La2AgGa (Fm-3m, no. 225) | DFT (r2SCAN) | modulus of elasticity in shear 18.7 GPa | tensile modulus 50.2 GPa | Poisson's coefficient ν 0.34 | density ρ 6.86 g/cm^3 | bulk modulus B 53.8 GPa | universal anisotropy 0.59
CaAu2Ga2 (I4/mmm, no. 139) | DFT (r2SCAN) | modulus of elasticity in shear 17.0 GPa | tensile modulus 47.6 GPa | Poisson's coefficient ν 0.40 | density ρ 9.30 g/cm^3 | bulk modulus B 78.1 GPa | universal anisotropy 0.82
Au6Zn5Al (C2/m) | DFT (r2SCAN) | modulus of elasticity in shear 24.3 GPa | tensile modulus 68.7 GPa | Poisson's coefficient ν 0.42 | density ρ 13.6 g/cm^3 | bulk modulus B 135 GPa | universal anisotropy 5.8
CaAs2P (P-1, no. 2) | DFT (r2SCAN) | modulus of elasticity in shear 26.8 GPa | tensile modulus 67.7 GPa | Poisson's coefficient ν 0.27 | density ρ 4.09 g/cm^3 | bulk modulus B 46.8 GPa | universal anisotropy 3.2
Ta3V3Ir2 (R32, no. 155) | DFT (r2SCAN) | modulus of elasticity in shear 130 GPa | tensile modulus 334 GPa | Poisson's coefficient ν 0.28 | density ρ 14.7 g/cm^3 | bulk modulus B 255 GPa | universal anisotropy 0.33
Y8RhPt5 (I-4) | DFT (r2SCAN) | modulus of elasticity in shear 18.0 GPa | tensile modulus 50.5 GPa | Poisson's coefficient ν 0.40 | density ρ 9.05 g/cm^3 | bulk modulus B 87.7 GPa | universal anisotropy 3.0
Ni2Be2Si (P3m1, no. 156) | DFT (r2SCAN) | modulus of elasticity in shear 96 GPa | tensile modulus 242 GPa
Ti5SiSb2 (I4/mcm, no. 140) | DFT (r2SCAN) | modulus of elasticity in shear 72.9 GPa | tensile modulus 184 GPa | Poisson's coefficient ν 0.27 | density ρ 6.14 g/cm^3 | bulk modulus B 130 GPa | universal anisotropy 0.19
Y3Ni2RhIn3 (P-62m) | DFT (r2SCAN) | modulus of elasticity in shear 26.0 GPa | tensile modulus 71.6 GPa | Poisson's coefficient ν 0.38 | density ρ 7.47 g/cm^3 | bulk modulus B 94.6 GPa | universal anisotropy 1.6
Ca4ScS5 (I4/mmm, no. 139) | DFT (r2SCAN) | modulus of elasticity in shear 47.6 GPa | tensile modulus 116 GPa | Poisson's coefficient ν 0.21 | density ρ 2.78 g/cm^3 | bulk modulus B 67.4 GPa | universal anisotropy 0.37
Cs2HgI2F2 (I4/mmm, no. 139) | r2SCAN+rVV10 | modulus of elasticity in shear 7.2 GPa | tensile modulus 19.3 GPa | Poisson's coefficient ν 0.34 | density ρ 5.71 g/cm^3 | bulk modulus B 19.9 GPa | universal anisotropy 8.8
ZrFeIn5 (P4/mmm, no. 123) | DFT (r2SCAN) | modulus of elasticity in shear 36.9 GPa | tensile modulus 95.9 GPa | Poisson's coefficient ν 0.30 | density ρ 7.97 g/cm^3 | bulk modulus B 79.6 GPa | universal anisotropy 0.11
Mg2Rh3Ge2 (R3m, no. 160) | DFT (r2SCAN) | modulus of elasticity in shear 55.8 GPa | tensile modulus 148 GPa | Poisson's coefficient ν 0.32 | density ρ 7.73 g/cm^3 | bulk modulus B 138 GPa | universal anisotropy 0.14
Ca2LaGeN (P4/mmm, no. 123) | DFT (r2SCAN) | modulus of elasticity in shear 55.1 GPa | tensile modulus 131 GPa | Poisson's coefficient ν 0.19 | density ρ 4.39 g/cm^3 | bulk modulus B 69.6 GPa | universal anisotropy 0.03
Nb2CoB2 (P4/mbm, no. 127) | DFT (r2SCAN) | modulus of elasticity in shear 174 GPa | tensile modulus 425 GPa
CuInHfSe3 (Cmcm, no. 63) | DFT (r2SCAN) | modulus of elasticity in shear 22.5 GPa | tensile modulus 56.6 GPa | Poisson's coefficient ν 0.26 | density ρ 7.05 g/cm^3 | bulk modulus B 36.9 GPa | universal anisotropy 2.2
LaYCo2Ge2C (Cm) | DFT (r2SCAN) | modulus of elasticity in shear 56.3 GPa | tensile modulus 142 GPa | Poisson's coefficient ν 0.26 | density ρ 6.92 g/cm^3 | bulk modulus B 97.0 GPa | universal anisotropy 1.4
C36H34CoN2O6 (P-1, no. 2) | r2SCAN+rVV10 | modulus of elasticity in shear 7.1 GPa | tensile modulus 18.4 GPa | Poisson's coefficient ν 0.29 | density ρ 1.45 g/cm^3 | bulk modulus B 12.8 GPa | universal anisotropy 5.3
cubic potassium hexabromotellurate(IV) | r2SCAN+rVV10 | modulus of elasticity in shear 8.3 GPa | tensile modulus 21.6 GPa | Poisson's coefficient ν 0.29 | density ρ 3.80 g/cm^3 | bulk modulus B 17.4 GPa | universal anisotropy 0.34
CsMnGa2(PO4)3·2H2O (C2/c) | r2SCAN+U | modulus of elasticity in shear 34.4 GPa | tensile modulus 90.0 GPa | Poisson's coefficient ν 0.31 | density ρ 3.64 g/cm^3 | bulk modulus B 76.6 GPa | universal anisotropy 0.39
LiMnF3 (Cc, no. 9) | r2SCAN+U | modulus of elasticity in shear 28 GPa | tensile modulus 73 GPa
Mg2Co3Ga (P63/mmc, no. 194) | DFT (r2SCAN) | modulus of elasticity in shear 64.3 GPa | tensile modulus 163 GPa | Poisson's coefficient ν 0.27 | density ρ 5.89 g/cm^3 | bulk modulus B 117 GPa | universal anisotropy 0.46
Ba2Ru2O7 (Ima2) | DFT (r2SCAN) | modulus of elasticity in shear 66 GPa | tensile modulus 171 GPa
tungsten telluride (P-6m2, no. 187) | r2SCAN+rVV10 | modulus of elasticity in shear 21.6 GPa | tensile modulus 54.5 GPa | Poisson's coefficient ν 0.26 | density ρ 9.28 g/cm^3 | bulk modulus B 30.3 GPa | universal anisotropy 7.2 [measured: WTe2 (Pmn21): Young's modulus = 149.1 GPa (monolayer), density = 9.4 g/cm³]
HoAsO4 (I41/amd) | r2SCAN+rVV10 | modulus of elasticity in shear 65 GPa | tensile modulus 170 GPa
ZnAlSn2As4 (I-42m, no. 121) | r2SCAN+rVV10 | modulus of elasticity in shear 11.2 GPa | tensile modulus 31.6 GPa | Poisson's coefficient ν 0.41 | density ρ 5.05 g/cm^3 | bulk modulus B 57.9 GPa | universal anisotropy 0.16
hexagonal InGaO3 (P63/mmc, no. 194) | DFT (r2SCAN) | modulus of elasticity in shear 83.0 GPa | tensile modulus 218 GPa | Poisson's coefficient ν 0.32 | density ρ 6.71 g/cm^3 | bulk modulus B 198 GPa | universal anisotropy 0.16
BaCu9Zn4 (I4/mcm, no. 140) | DFT (r2SCAN) | modulus of elasticity in shear 39 GPa | tensile modulus 103 GPa
Ti6SiSb2 (P-62m, no. 189) | DFT (r2SCAN) | modulus of elasticity in shear 65.2 GPa | tensile modulus 167 GPa | Poisson's coefficient ν 0.28 | density ρ 5.80 g/cm^3 | bulk modulus B 126 GPa | universal anisotropy 0.08
HfNi2Ir (P4/mmm, no. 123) | DFT (r2SCAN) | modulus of elasticity in shear 108 GPa | tensile modulus 280 GPa | Poisson's coefficient ν 0.29 | density ρ 14.9 g/cm^3 | bulk modulus B 221 GPa | universal anisotropy 0.58
Ba2Ag4In5 (Fmmm, no. 69) | DFT (r2SCAN) | modulus of elasticity in shear 20.5 GPa | tensile modulus 54.1 GPa | Poisson's coefficient ν 0.32 | density ρ 7.22 g/cm^3 | bulk modulus B 48.0 GPa | universal anisotropy 0.72
simple cubic Bi (Pm-3m) | r2SCAN+rVV10 | modulus of elasticity in shear 36.0 GPa | tensile modulus 87.4 GPa | Poisson's coefficient ν 0.21 | density ρ 10.2 g/cm^3 | bulk modulus B 51.0 GPa | universal anisotropy 2.5 [measured: Bi (R-3m): shear modulus = 12 GPa (cast), Young's modulus = 31.9 GPa (isotropic), Poisson's ratio = 0.33 (isotropic), density = 9747 kg/m³, or 9.747 g/cm³ (293 K), bulk modulus = 32 GPa (298 K)]